Calculated properties

Within PW91, Mg2SSe in P3m1 is found to have a theoretical band gap of 2.8 eV.
Zr2B2S in P-6m2 was studied in r²SCAN+rVV10, where its calculated density equals 6.00 g/cm^3, its energy relative to competing phases equals 26 meV atom⁻¹, its crystal binding energy relative to isolated atoms equals 6.92 eV/atom and its density of states at the Fermi energy equals 0.13 per eV per atom.
Mg2CaSb2 in P-3m1, trigonal (at 3 GPa) was studied in HSE06@PBE, where its theoretical min. direct gap equals 2.032 eV.
Ca3CTe in Pm-3m, cubic was studied in DFT (r2SCAN), where its V/N equals 25 Å³ per atom.
Ba3IrSi3N3 in P63/m was studied in DFT (LDA), where its net spin moment equals 0.0 μB/atom.
NbSiSe4I4 in P-1, triclinic was studied in r²SCAN+rVV10, where its calculated density equals 4.53 g/cm^3, its energy relative to competing phases equals 63 meV atom⁻¹ and its crystal binding energy relative to isolated atoms equals 3.29 eV/atom.
LiNaB2O4 in P21/c, monoclinic was studied in hybrid DFT (HSE06), where its theoretical smallest direct gap equals 7.12 eV.
Within hybrid DFT (HSE06), YBa2PO6 in Fm-3m, cubic is found to have a theoretical smallest direct gap of 6.06 eV.
ScTaO4 in I41md was studied in DFT (r2SCAN), where its electronic part of the relative permittivity (ε_el) equals 4.78, its frequency of the lowest Γ-point optical mode equals 99 cm-1, its highest Γ-point phonon frequency including LO–TO splitting equals 846 cm-1 and its mean infrared-active phonon frequency equals 195 cm-1.
Within HSE06+D3, YSbBr6 in R3, rhombohedral is found to have a theoretical smallest direct gap of 4.06 eV, a calculated density of 4.37 g/cm^3 and an energy relative to competing phases of 20 meV atom⁻¹.
PbHfO3 in Ima2 was studied in DFT (r2SCAN), where its calculated density equals 10.16 g/cm^3, its energy relative to competing phases equals 20 meV atom⁻¹ and its crystal binding energy relative to isolated atoms equals 6.30 eV/atom.
Sr2N in R-3m, rhombohedral (lattice fixed to that of Ca2N) was studied in DFT (PBE), where its density of states within about 0.2 eV of the Fermi energy equals 0.363 states/eV per atom and its mean Fermi velocity ⟨v_F⟩ equals 4.105 10⁵ m/s.
Al2Mo3Nb3 in R32, rhombohedral was studied in r²SCAN+rVV10, where its net spin moment equals 0.0 μB/atom.
Within r²SCAN+SOC, TaTiC in R3m, rhombohedral is found to have a density of states within about 0.2 eV of the Fermi energy of 0.655 states/eV per atom and a mean Fermi velocity ⟨v_F⟩ of 3.698 10⁵ m/s.
HgCu2SiSe4 in Pmn21, orthorhombic was studied in DFT (r2SCAN), where its net spin moment equals 0.0 μB/atom.
Within r²SCAN+D4, Si(SO4)2 in P-4 is found to have an E_exf per unit area of 11.6 meV/Å² and an exfoliation energy excluding the vdW contribution of 2.7 meV/Å².